BaIr2Si2 (I4/mmm) by r2SCAN → average Bader charge of Ba 1.30 e, average Bader charge of Ir -1.51 e, average Bader charge of Si 0.86 e